Calculated properties

Formula, Symmetry, Method, Remark, Result, experiment
W(PO4)2, #164, r2SCAN+rVV10, -, E_above_hull 49 meV per atom; atomisation energy per atom 5.72 eV/atom; density 4.80 g/cm3; formation energy per atom including spin-orbit coupling -2.239 eV/atom, -
ErCrO4(OH), P21/c, r²SCAN, 4f levels left out, E_above_hull 0.0 meV per atom; density 5.36 g/cm3, -
lithium nitridoferrate(II), #2, r²SCAN, -, E_above_hull 103 meV per atom; atomisation energy per atom 3.32 eV/atom; density 2.21 g/cm3, -
barium cyanamide, #166, r²SCAN, -, E_above_hull 10 meV per atom; atomisation energy per atom 5.74 eV/atom; density 3.60 g/cm3, "BaCN2 (orthorhombic, Pn21a or Pnma): density = 3.11 g/cm³ (single crystal, X-ray density, X-ray diffraction)"